| Crystal | Theory | Formation energy from the elements [eV atom⁻¹] |
|---|---|---|
| orthorhombic ZnGeN2 | HSE06+D3 | -0.3 |